Crystal; Space group; System; Functional; Remark; Result
La2Ir3ZnAs4; P-4m2; -; r²SCAN; -; "principal EFG component V_zz at the La site 2.51 ×10²¹ V/m²; η of the EFG at La 0.76; size of the La NMR quadrupolar coupling C_Q 12.5 MHz; highest zero-field quadrupole resonance frequency of the La nuclei 2.51 MHz; principal EFG component V_zz at the Zn site -1.48 ×10²¹ V/m²; η of the EFG at Zn 0.00"
Ti3Ir2Cu; Cmmm, #65; -; r²SCAN; -; density of electronic states at ε_F 0.47 per eV per atom
anatase (titanium dioxide); -; Si interstitial defect (Si_i); DD-RSH-CAM; -; trap level E_t − E_v (4+/3+) 4.10 eV
PbSnTe2; P4/mmm, #123; Te 3d core-level photoemission, reference: NiTe2, in space group 164; r²SCAN; -; "E_B measured from E_VBM 572.69 eV; core-level binding energy shift 0.07 eV; initial-state core-level shift -0.36 eV; final-state contribution to the core-level shift 0.43 eV"
Mn3AuN; Pm-3m, #221; -; r²SCAN; -; "ω_max 600 cm-1; average phonon frequency 254 cm-1; equivalent Debye temperature for the first phonon frequency moment 487 K; largest phonon DOS gap 137 cm-1; zero-point vibrational energy 47.2 meV/atom; specific isochoric heat capacity c_v at T = 298 K 0.285 J/g·K"
Dy3AgGeS7; P63, #173; substitutional Sr on the Ag site (SrAg); r2SCAN with HSE06 band edges; -; "zero-phonon transition energy for hole capture by the q = -1 defect 2.04 eV; Franck-Condon shift d_FC for capture of a hole by a center of charge -1 0.44 eV; avg. phonon energy (h⁺ capture at q = -1) 29 meV; lower-bound Huang-Rhys factor for capture of a hole by the defect with charge -1 15.3; classical activation energy for non-radiative capture of a hole by the defect with charge -1 1.48 eV; PL peak position for radiative hole capture by the -1 charge state 1.61 eV"
Ti2BN; Cmcm; -; r²SCAN; -; "C11 428 GPa; C12 164 GPa; C13 122 GPa; C22 425 GPa; C23 120 GPa; C33 502 GPa"
BaRuSbO6; P312, #149; neutral vacancy on the O sublattice (VO), 27-atom cell, chemical potentials of the pure elements; PBEsol; -; defect formation energy 3.15 eV
La4AsTe3; Cmmm; -; r²SCAN; -; E_form -1.87 eV atom⁻¹
Pb2B2O5; P1, #1; substitutional Eu on the Pb site (EuPb), Wyckoff 1a (0.66, 0.47, 0.66), at the chemical potential limit that most favors the defect; r2SCAN with HSE06 band edges; -; "formation energy (charge +1, Fermi level at VBM) -0.78 eV; formation energy (charge 0, Fermi level at VBM) 0.99 eV; formation energy (charge -1, Fermi level at VBM) 4.61 eV"
Sc4PdZn2Al; R-3m; -; r²SCAN; -; "free-carrier plasma energy without interband screening 3.67 eV; minimum unscreened ħω_p over polarizations 3.61 eV; lowest plasmon energy 13.16 eV; Q_LSP (−ε′/ε″) at 633 nm 0.05; absorptance averaged over the solar spectrum in the opaque limit 45 %; VLT (10 nm film) 31 %"
α-zinc diphosphide(101) surface; -; outermost layer Zn (out of ZnP), subsurface P (out of ZnP) and P, from the bulk band edges; HSE06; -; surface EA 3.44 eV
CuBe2GaSe4; I-42m, #121; -; r²SCAN; -; wavenumber of the highest-lying longitudinal polar phonon 537 cm-1
MnHC2O3; P21/c, #14; -; r²SCAN; -; "2p-projected electron count per O site in the occupied bands 4.9; barycentre of the filled part of the O 2p band referenced to the valence band edge E_v -5.50 eV"
HfP2S6; R3; -; r2SCAN+rVV10; -; m_e* 1.70 mₑ
Ge0.19Se0.81 glass; -; -; r2SCAN with HSE06's shift; a learned potential made the glass; index of refraction (n) for 1550 nm light 2.485
Sr3Zn2Sn4; C2/m, #12; -; r²SCAN; -; "Sr 4d PDOS at E_F (states/eV/Sr atom) 0.35; Zn 3d PDOS at E_F (states/eV/Zn atom) 0.004; Sn 5s PDOS at E_F (states/eV/Sn atom) 0.027; Sn 5p PDOS at E_F (states/eV/Sn atom) 0.15"
tristrontium uranate; P21/c, #14; -; r²SCAN; -; "ν of the strongest IR band 483 cm-1; I_IR of the strongest band 1415 km/mol; summed IR intensity ΣI_IR 7435 km/mol; wavenumber of the highest-lying longitudinal polar phonon 660 cm-1"
Al3N2P; P3m1, #156; shear strain of +4.5% between the [0001] and [11-20] directions; PBEsol; without LO-TO splitting; highest-frequency Γ mode without LO–TO splitting 745 cm-1
GaAlAsSb; P3m1, #156; -; PBEsol; -; "lowest ω_opt(Γ) (< 0 if imaginary) 37.61 cm-1; average κ_L at 300 K 15.74 W m-1 K-1; phonon thermal conductivity κ_ph in the plane normal to c at 300 K 18.29 W m-1 K-1; κ_L,c(300 K) 10.63 W m-1 K-1; average lattice thermal conductivity of the isotopically pure crystal at 300 K 15.97 W m-1 K-1"
BaSr2CoO5; I4/mcm; -; HSE06; -; calculated smallest direct gap 1.82 eV
ordered In0.5Ga0.5As; R3, #146; substitutional Si on the Ga site (SiGa) (site 1 of 2), dopant: Si, 25%; HSE06; -; calculated energy of the lowest unoccupied state relative to the highest occupied state 0.000 eV
Zr2AuGa; Cmmm, #65; -; PBEsol; -; lowest ω_opt(Γ) (< 0 if imaginary) 48.79 cm-1
MnNi2InN; P4/mmm; -; r²SCAN; -; density of electronic states at ε_F 0.46 per eV per atom